First-principles data

- Ni0.492Ir0.508 [#225], random alloy: r²SCAN cell volume per atom 12.6 Å3/atom
- Hf5Al [#65]: r²SCAN cell volume per atom 21.0 Å3/atom
- Ag2GeTe2S [#36]: PBEsol cell volume per atom 27.0 Å3/atom
- Sn5Ge4 [#143]: r²SCAN cell volume per atom 29.7 Å3/atom
- Pt2IrZn [#65]: PET-OMat-S (machine-learned potential) cell volume per atom 14.8 Å3/atom
- ScMg4Ag [#123]: r²SCAN cell volume per atom 21.2 Å3/atom
- Mn5B3 [#140]: r²SCAN cell volume per atom 9.1 Å3/atom
- ScNi6Ge4 [#166]: r²SCAN cell volume per atom 12.7 Å3/atom
- BaVZnF6 [P312]: PBEsol cell volume per atom 15.6 Å3/atom
- Mn5S6 [#163]: PBEsol (remark: not the ground state) cell volume per atom 13.5 Å3/atom
- La2NiRhO6 [#12]: r2SCAN+U cell volume per atom 12.2 Å3/atom
- MnCo2Al3 [#123]: r²SCAN cell volume per atom 12.0 Å3/atom
- Sc2InAl [I4/mmm]: r²SCAN cell volume per atom 20.8 Å3/atom
- isokite (CaMg(PO4)F): r²SCAN cell volume per atom 11.4 Å3/atom
- TaCo4Al5 [P4/mmm]: r²SCAN cell volume per atom 12.4 Å3/atom
- Tl2BiCuCl6 [I4mm]: r2SCAN+rVV10 cell volume per atom 27.0 Å3/atom
- Hg2GeSiS4 [#121]: r2SCAN+rVV10 cell volume per atom 26.2 Å3/atom
- Mo3Fe3C [#227]: r²SCAN cell volume per atom 12.5 Å3/atom
- HfSc3Ta4Ga4 [#107]: HSE06 cell volume per atom 19.3 Å3/atom
- Ru2RhGa3 [#65]: r²SCAN cell volume per atom 13.5 Å3/atom
- GaSiTe [#186]: r2SCAN+D4 cell volume per atom 26.8 Å3/atom
- MgZnLa2Ge2 [#71]: PBEsol cell volume per atom 23.3 Å3/atom
- Ni5AlP [#123]: r²SCAN cell volume per atom 11.2 Å3/atom
- Nb3HfO8 [#47]: PET-OMAD-S (machine-learned potential) cell volume per atom 11.9 Å3/atom